DFT results

| Crystal | Symmetry | Functional | Distance to the next valence band [eV] |
|---|---|---|---|
| monoclinic K<sub>3</sub>PrTm<sub>2</sub>Se<sub>6</sub> | #12 | r²SCAN+rVV10 | 0.00 |
| orthorhombic BaH<sub>2</sub>Br<sub>4</sub> | #43 | r²SCAN+rVV10 | 0.06 |
| CsDySnBr6 | P312 | r²SCAN+rVV10 | 1.20 |
| monoclinic Rb<sub>2</sub>HAsO<sub>4</sub>·2H<sub>2</sub>O | #14 | DFT-r2SCAN | 0.00 |
| BaSr4H10 | R-3m | DFT-r2SCAN | 0.48 |
| cubic CaSnF<sub>6</sub> | #225 | DFT-r2SCAN | 0.00 |
| monoclinic Rb<sub>3</sub>NaCe<sub>2</sub>Te<sub>6</sub> | #12 | r²SCAN+rVV10 | 0.00 |
| Ba2ThMg2Bi4 | C2/m | r²SCAN+rVV10 | 0.41 |
| RbKAu4P2 | I-4m2 | r²SCAN+rVV10 | 0.00 |
| C7H11NO3S | Cc | r²SCAN+rVV10 | 0.03 |
| orthorhombic neodymium(III) telluride | #62 | r²SCAN+rVV10 | 0.26 |
| triclinic C<sub>12</sub>H<sub>11</sub>BrO<sub>4</sub>S | #2 | r²SCAN+rVV10 | 0.18 |
| Sr3SiH2 | Cmcm | r²SCAN+rVV10 | 0.02 |
| monoclinic Na<sub>2</sub>Al<sub>2</sub>Se<sub>3</sub>S | #5 | r²SCAN+rVV10 | 0.29 |
| PtS2 | P63mc | r²SCAN+rVV10 | 0.00 |
| monoclinic arsenic trisulfide | #12 | r²SCAN+rVV10 | 0.17 |
| triclinic C<sub>30</sub>H<sub>30</sub>Dy<sub>2</sub>N<sub>2</sub>O<sub>16</sub> | #2 | r²SCAN+rVV10 | 0.03 |
| ilmenite-type lithium metaarsenate | - | DFT-r2SCAN | 0.01 |
| rhombohedral barium hexafluorosilicate | #166 | DFT-r2SCAN | 0.44 |
| monoclinic C<sub>7</sub>H<sub>5</sub>N<sub>3</sub>OS | #14 | r²SCAN+rVV10 | 0.00 |
| RaPb5S6 | C2/m | r²SCAN+rVV10 | 0.29 |
| Tl2PtBr4Cl2 | C2/m | r²SCAN+rVV10 | 0.00 |
| rhombohedral RbHoS<sub>2</sub> | #166 | r²SCAN+rVV10 | 0.00 |
| monoclinic Na<sub>2</sub>YSbSe<sub>4</sub> | #10 | r²SCAN+rVV10 | 1.23 |
| Pr2(C2O4)(HPO3)2·4H2O | P-1 | DFT-r2SCAN | 0.06 |
| rhombohedral Cs<sub>3</sub>Rb<sub>4</sub>NaBr<sub>8</sub> | #166 | r²SCAN+rVV10 | 0.00 |
| orthorhombic Ag<sub>8</sub>SiS<sub>6</sub> | #31 | DFT-r2SCAN | 0.03 |
| Sr3InP3 | Cmce | r²SCAN+rVV10 | 0.01 |
| monoclinic Tl<sub>2</sub>CaThTe<sub>4</sub> | #10 | r²SCAN+rVV10 | 0.76 |
| LaBiF6 | Amm2 | DFT-r2SCAN | 0.86 |
| trigonal Nb<sub>3</sub>SeBr<sub>4</sub>Cl<sub>3</sub> | #156 | r²SCAN+rVV10 | 0.00 |
| rhombohedral Ra<sub>2</sub>NCl | #166 | r²SCAN+rVV10 | 0.27 |